Formula; Symmetry; Method; Theoretical energy band gap [eV]; experimental value
CrRuO4; I4_1md; r2SCAN+U; 0.00; -
Cu2MgIn2S5; C222_1; HSE06; 1.58; -
NbOCl2; C2/m; r2SCAN+rVV10; 0.91; -
PtGa; Pnma; r²SCAN; 0.00; PtGa (B20, P213): band gap = 0 eV (a metal, no gap)